Simulation summary

* rhombohedral TlReCl6 (space group R-3, #148): r2SCAN TC 236 K, mean-field estimate of the ordering temperature 310 K, Curie–Weiss temperature 310 K, magnon bandwidth W 159 meV
* triclinic Ca2Cr(PO4)2·2H2O (space group P-1, #2): r2SCAN+U TC 1.1 K, mean-field estimate of the ordering temperature 4.5 K, Curie–Weiss temperature 4.5 K, magnon bandwidth W 1.2 meV, spin-wave stiffness coefficient 0.47 meV Å², micromagnetic exchange stiffness 0.00 pJ/m